Task: estimate the r2SCAN result for tetragonal Ti2Ru [I4/mmm].
Answer: unit cell volume 91.27 Å³ and number of atoms in the cell 6

Q: What does PBE give for chalcopyrite GaCuS2 [I-42d]?
A: The unit cell volume (16 atoms) is 306.7 Å³.